{"formula": "Cu2CdI4", "sg": "I-42m", "xc": "DSH", "calculated lowest direct band-gap energy E_dir [eV]": 3.778}
{"formula": "Al3SbSe2", "sg": "Immm", "case": "at 0.5 GPa", "xc": "PET-OMat-S (machine-learned potential)", "remark": "without LO-TO splitting", "highest optical phonon frequency at Γ [cm^-1]": 278}